DFT results

## SrAcFe₃O₇ in P2₁
r2SCAN+U results
E_form: -2.42 eV atom⁻¹

## Sr₄NF₅ in Immm
r²SCAN results
E_form: -3.32 eV atom⁻¹